{"compound": "tetragonal CHB", "space_group": "No. 129", "system": "temperature: 300", "method": "r²SCAN+rVV10", "average LTC at 300 K excluding isotope scattering, from r2SCAN Boltzmann transport calculations [W/m·K]": 156.37, "r2SCAN BTE 4ph share of heat-carrying phonon scattering at T = 300 K [%]": 11.7, "mean free path above which phonons carry half of the heat at 300 K (Boltzmann transport, r²SCAN) [nm]": 84.3}
{"compound": "Cs3AsS4", "space_group": "I-43m", "system": "(100) surface", "method": "r2SCAN", "remark": "perhaps lowered by a distortion", "specific surface energy [J/m²]": 0.2}
{"compound": "hexagonal SnCN2", "space_group": "No. 194", "method": "vdW-DF-cx", "theoretical electronic band gap [eV]": 0.0}
{"compound": "rhombohedral Hf5CN4", "space_group": "No. 166", "method": "r2SCAN", "width of the hyperbolic frequency range [eV]": 0.00, "interband ε2 averaged over 800–2500 nm": 11}
{"compound": "TaNbRu", "space_group": "Fmm2", "method": "LDA", "theoretical electronic band gap [eV]": 0.0}
{"compound": "CdGa4P4Se", "space_group": "R3m", "method": "PET-OMAD-S (machine-learned potential)", "remark": "without LO-TO splitting", "highest optical phonon frequency at Γ [cm^-1]": 362}
{"compound": "tetragonal Li5SbS", "space_group": "No. 123", "method": "r²SCAN shifted to the HSE06 gap", "n⊥c (λ = 589 nm)": 2.73, "refractive index at 589 nm for light polarized along c": 2.67}
{"compound": "Sc2TeS2", "space_group": "Immm", "system": "F on S's site, in the growth that favours it most", "method": "r²SCAN+rVV10 with HSE06 band edges", "remark": "further charges may be stable", "midgap formation energy [eV]": 0.90}
{"compound": "monoclinic Ba2YNbO6", "space_group": "No. 12", "method": "r²SCAN shifted to the HSE06 gap", "refractive index in the long-wavelength limit": 2.05, "clamped-ion dielectric permittivity ε(∞)": 4.21, "refractive index at a wavelength of 589 nm": 2.10, "long-wavelength birefringence": 0.008, "birefringence Δn at 589 nm": 0.008, "V-number": 31}
{"compound": "Y5Si3C", "space_group": "P63/mcm", "system": "(10-12) surface", "method": "r2SCAN", "specific surface energy [J/m²]": 1.1}
{"compound": "tetragonal BaPdZnSb2", "space_group": "No. 129", "method": "r²SCAN+rVV10", "mean Bader charge on barium atoms [e]": 1.29, "mean Bader charge on palladium atoms [e]": -0.67, "mean Bader charge on zinc atoms [e]": 0.16, "mean Bader charge on antimony atoms [e]": -0.39}
{"compound": "titanium diboride (0001)/yttrium orthoferrite (110)", "method": "r²SCAN+rVV10", "closest atomic contact across the interface [Å]": 2.04, "potential step due to the interface dipole [eV]": 0.47}
{"compound": "orthorhombic Ga3AlN3Sb", "space_group": "No. 38", "method": "HSE06", "heat of formation [eV atom⁻¹]": -0.1}
{"compound": "orthorhombic Sc3CoSb2", "space_group": "No. 62", "method": "r2SCAN", "shear modulus of elasticity [GPa]": 41, "Young's modulus E [GPa]": 104}
{"compound": "tetragonal Cd8Pb", "space_group": "No. 139", "method": "SOGGA", "remark": "doubtful", "average DOS within approximately ±0.2 eV of the Fermi level [states/eV per atom]": 0.298}
{"compound": "Ta3Nb3Pt2", "space_group": "R32", "method": "r2SCAN", "cell parameter a [Å]": 7.305, "lattice constant c [Å]": 8.962, "mass per unit volume [g/cm³]": 14.58, "average nearest-neighbor distance ⟨dNN⟩ [Å]": 2.652}